Simulation summary

hybrid DFT (HSE06) run on Mg2Cr3O8 [P63mc] finished: Young's modulus calculated with HSE06 = 195 GPa, modulus of rigidity = 75 GPa, bulk modulus B = 160 GPa, v_l = 7.95 km/s